Calculated properties

Within BEEF-vdW, K2RbCsI4 [P2/m, no. 10] is found to have a unit-cell volume of 421.8 Å³ and a number of formula units Z of 1. KCl2 [C2/m] was studied in vdW-DF-cx, where its cell volume V (12 atoms) equals 381.8 Å³. Within MACE-MPA-0 (machine-learned potential), MnAg2Sr2O2Se2 [I4/mmm, no. 139] is found to have a volume of the conventional unit cell (Z = 2) of 350.2 Å³. Within HSEsol, TlAg3Cu4Al8Te16 [I-4] is found to have a unit cell volume (64 atoms) of 1860 Å³. Within r2SCAN, CdLiBS3 [P3_1, no. 144] is found to have a unit-cell volume of 364.3 Å³ and a number of formula units Z of 3. ReAsF [P-6m2, no. 187] was studied in rev-vdW-DF2, where its volume of the conventional unit cell (Z = 2) equals 89.66 Å³. NiZrHf2 [P4/mmm, no. 123] was studied in r2SCAN, where its unit cell volume equals 76.20 Å³, its number of atoms in the cell equals 4 and its volume per atom equals 19.05 Å³. Within SevenNet-0+D3(BJ) (machine-learned potential), Sn2BiNaO6 [P4/mmm, no. 123] is found to have a unit-cell volume (Z = 1) of 133.1 Å³. CdSb2 [P-3m1] was studied in MS2, where its unit cell volume (3 atoms) equals 80.01 Å³. Hg3Zn2S2Te3 [Cm, no. 8] was studied in MACE-MPA-0 (machine-learned potential), where its unit cell volume (20 atoms) equals 595.7 Å³ and its volume per atom equals 29.78 Å³. Within r2SCAN+U, α-BFO is found to have a unit cell volume (hexagonal axes) of 375.9 Å³ and a number of formula units Z of 6. WC-type vanadium mononitride was studied in CHGNet 0.3.0 (machine-learned potential), where its volume of the conventional unit cell (Z = 1) equals 17.23 Å³. Within r2SCAN, Cu2HgSnS4 [Pmn21] is found to have a conventional cell volume of 341.3 Å³ and a number of atoms in the cell of 16. Within r2SCAN, ZrTh2KAs4 [R-3m, no. 166] is found to have a volume of the conventional unit cell (hexagonal axes, 24 atoms) of 663.6 Å³. In2PtPdLa2N2 [P2_1/m, no. 11] was studied in r2SCAN, where its unit cell volume equals 315.5 Å³ and its number of formula units Z equals 2. Within r2SCAN, SnIn2HgAu2 [R3m, no. 160] is found to have a unit cell volume (hexagonal axes) of 433.4 Å³ and a number of formula units Z of 3.